Task: estimate the DFT-r2SCAN result for Li4Au2InSn in P-4m2.
Answer: unit cell volume (Z = 1) 136.0 Å³ and volume per atom 17.00 Å³

Q: What does DFT-r2SCAN give for Pd2 Y3 Zn7 in R3̄m, no. 166?
A: The unit cell volume (hexagonal axes) is 643.0 Å³, the number of formula units Z is 3 and the volume per atom is 17.86 Å³.

Q: What does r²SCAN+rVV10 give for Cu2 Mg1 S5 Y2 in C2/m, no. 12?
A: The unit cell volume is 366.4 Å³ and the number of atoms in the cell is 20.

Q: What does Stillinger-Weber (force field) give for ordered Cd₀.₅Zn₀.₅S in P4̄m2, no. 115?
A: The unit cell volume (4 atoms) is 88.63 Å³ and the volume per atom is 22.16 Å³.

Task: estimate the DFT-PBEsol result for Al1 Ga1 Sr1 Zn2 in Imm2, no. 44.
Answer: unit cell volume (Z = 2) 197.6 Å³

Task: estimate the DFT-r2SCAN result for SnSiO4 in I-4.
Answer: unit cell volume 214.6 Å³, number of formula units Z 2 and volume per atom 17.88 Å³

Q: What does DFT-r2SCAN give for Te1 Zr2 in P4/nmm, no. 129?
A: The unit cell volume (6 atoms) is 152.4 Å³.

Task: estimate the SCAN result for Nb6AlSn in Pm-3.
Answer: unit cell volume (Z = 1) 142.7 Å³

Task: estimate the PET-OMat-S+D3(BJ) (machine-learned potential) result for Ba1 Nb2 O11 Ta2 in R3̄m, no. 166.
Answer: unit cell volume (hexagonal axes, 48 atoms) 819.3 Å³

Task: estimate the rev-vdW-DF2 result for Sn4Ge4SeS7 in Pm.
Answer: unit cell volume 368.8 Å³ and number of atoms in the cell 16

Task: estimate the DFT (LDA) result for Ag3TaS3Se in R3m.
Answer: unit cell volume (hexagonal axes) 614.2 Å³ and number of atoms in the cell 24

Task: estimate the optPBE-vdW result for Nb2 S6 Ta1 in Cm, no. 8.
Answer: unit cell volume (Z = 2) 365.6 Å³ and volume per atom 20.31 Å³

Q: What does r²SCAN+rVV10 give for NaMn3O6 in Cmcm?
A: The unit cell volume (40 atoms) is 479.2 Å³ and the volume per atom is 11.98 Å³.

Task: estimate the HSE06+D3 result for O8 Sn1 Te3 in Ia3̄, no. 206.
Answer: unit cell volume 1347 Å³ and number of atoms in the cell 96

Task: estimate the r²SCAN+rVV10 result for Ac6 I10 Ir1 in P1̄, no. 2.
Answer: unit cell volume (Z = 1) 773.7 Å³

Q: What does Stillinger-Weber (force field) give for ZnHg4SSe4 in Imm2?
A: The unit cell volume is 527.4 Å³ and the number of atoms in the cell is 20.